First-principles data

## nordenskiöldine (CaSn(BO$_3$)$_2$), Sn 3d level, reference: white tin, in space group 141
r²SCAN results
binding energy E$_B$ (E$_{VBM}$ = 0): 484.66 eV
XPS chemical shift: -0.24 eV
initial-state term of the binding energy shift ΔE$_B$: -2.37 eV
final-state relaxation component of ΔBE: 2.14 eV

## Mg$_3$Ge$_6$Sb$_8$ [P4$_3$32], Mg 2p level, reference: magnesium, in space group 194
r²SCAN results
binding energy E$_B$ (E$_{VBM}$ = 0): 49.63 eV
XPS chemical shift: 0.13 eV
initial-state term of the binding energy shift ΔE$_B$: -0.40 eV
final-state relaxation component of ΔBE: 0.53 eV